Compound, Symmetry, Theory, Result
K2SiO3, #14, MS2, cell volume 1205 Å³; number of atoms in the cell 72; volume per atom 16.74 Å³
Cs3TaSe3Te, #36, HSE06 hybrid DFT, cell volume 1405 Å³; number of atoms in the cell 32
KAgGeF6, #216, DFT (PBE), cell volume (Z = 4) 628.6 Å³
AgO, C2/m, DFT (PBE), cell volume (Z = 4) 115.4 Å³